Task: estimate the DFT (r2SCAN) result for the magnesium ruthenium arsenide Mg2Ru2As (space group P4/mbm, no. 127).
Answer: principal EFG component V_zz at the Mg site 2.44 ×10²¹ V/m², EFG asymmetry (Mg) 0.28, magnitude of C_Q(Mg) 11.8 MHz, maximum magnesium nuclear quadrupole resonance (NQR) frequency 3.47 MHz, principal EFG component V_zz at the Ru site -1.77 ×10²¹ V/m² and EFG asymmetry (Ru) 0.41

Q: What does PBE0 give for a Sn_{Hf} center in monoclinic hafnium dioxide (space group P2_1/c, no. 14)?
A: The donor level (0/1+) above E_v is 0.54 eV and the transition level (2-/0) above E_v is 4.94 eV.

Q: What does DFT (r2SCAN) give for LaAg3P2S8 (space group C2/c, no. 15)?
A: The bulk elastic modulus is 38 GPa.

Q: What does r2SCAN+rVV10 give for amorphous In56Mg24Si20 oxide (remark: a learned potential made the glass; this method failed its lab check; its conductivities tend to be low)?
A: The thermal conductivity (Allen-Feldman, 100 K) is 0.401 W/(m K), the thermal conductivity (Allen-Feldman, 150 K) is 0.537 W/(m K), the thermal conductivity (Allen-Feldman, 200 K) is 0.631 W/(m K), the thermal conductivity (Allen-Feldman, 250 K) is 0.695 W/(m K), the thermal conductivity (Allen-Feldman, 400 K) is 0.793 W/(m K) and the thermal conductivity (Allen-Feldman, 500 K) is 0.823 W/(m K).

Q: What does DFT (r2SCAN) give for the Cr-Pd compound CrPd3 (space group I4/mmm, no. 139)?
A: The Cr 3d PDOS at E_F (states/eV/Cr atom) is 1.63 and the Pd 4d PDOS at E_F (states/eV/Pd atom) is 1.03.

Q: What does r2SCAN + SOC give for PbSe (lead(II) selenide) (space group P6_3mc, no. 186) (remark: The undoped crystal's own electrons and holes change the coefficient by 10 μV/K or more up to 10¹⁸ per cm³ at 300 K, up to 10¹⁹ at 600 K and up to 10²⁰ at 900 K, and the second set's often at heavier doping and lower temperature too. Those values, of which some even have their sign reversed, hang on the gap, and on giving electrons and holes the same relaxation time. r2SCAN usually makes a gap too narrow. HSE06 gives these bands a gap of 0.11 eV)?
A: The intrinsic carrier concentration at 300 K is 1.6e+18 cm^-3, the intrinsic carrier concentration at 600 K is 1.1e+19 cm^-3 and the intrinsic carrier concentration at 900 K is 3e+19 cm^-3.

Task: estimate the DFT (r2SCAN) result for the C_{P}-Zn_{In} complex in zinc-blende indium(III) phosphide (remark: C_P–Zn_In(+2) can rearrange into a lower defect; the host may rearrange around C_P–Zn_In(+2)).
Answer: metastable double donor level (1+/2+) above E_v -0.13 eV

Q: What does DFT (r2SCAN) give for the strontium platinum oxide SrPtO3 (space group Cmcm, no. 63)?
A: The dE_g/dP is 10.2 meV/GPa, the computed change in band gap per unit volumetric strain is -1.64 eV, the computed rate of change of the minimum vertical gap with the natural logarithm of volume is -1.59 eV and the bulk modulus under hydrostatic loading is 161 GPa.

Task: estimate the DFT (r2SCAN) result for the Pr-Cd compound PrCd3 (space group Fm-3m, no. 225) (remark: 4f moments left out).
Answer: magnetic moment per atom 0.0 μ_B/atom

Task: estimate the DFT (r2SCAN) result for Sb4SSe5 (space group C2/m, no. 12).
Answer: volume per atom 29 Å3/atom

Task: estimate the DFT (r2SCAN) result for the (010) surface plane of yttrium aluminum oxide Y3AlO6 (space group Cmc2_1, no. 36) (2 O termination above O).
Answer: out-of-plane displacement of outer oxygen atoms (positive away from the slab centre) -0.13 Å

Task: estimate the DFT (r2SCAN) result for ScAs3O9 (space group Cc, no. 9) (at 300 K).
Answer: third-order force as a percentage of the second-order force for classical thermal displacements 16, Γ_4ph as a percentage of Γ_total for heat-carrying phonons 30 and coherence contribution to lattice thermal conductivity in percent 25

Task: estimate the HSE06 + SOC result for the indium gallium antimonide InGa7Sb8 (space group F-43m, no. 216).
Answer: undoped electrical conductivity over relaxation time at 300 K 0.00024 ×10¹⁸ per Ω m s, undoped electrical conductivity over relaxation time at 600 K 0.037 ×10¹⁸ per Ω m s and undoped electrical conductivity over relaxation time at 900 K 0.24 ×10¹⁸ per Ω m s

Q: What does DFT (r2SCAN) give for the cobalt titanium selenide CoTi3Se6 (space group R-3, no. 148)?
A: The maximum sphere-projected spin moment is 1.86 μ_B.

Task: estimate the DFT (r2SCAN) result for the magnesium zirconium nickel antimonide MgZrNi2Sb2 (space group I-42d, no. 122).
Answer: Fröhlich electron-phonon coupling parameter for holes 0.140, stabilisation energy of the hole polaron 4.4 meV, polaron effective mass m_p* (holes) 0.36 m0 and effective LO phonon energy ħω_LO 31 meV

Task: estimate the DFT (r2SCAN) result for the magnesium titanium cobalt boride Mg2TiCo5B2 (space group P4/mbm, no. 127).
Answer: average interband contribution to Im(ε) in the 800–2500 nm range 28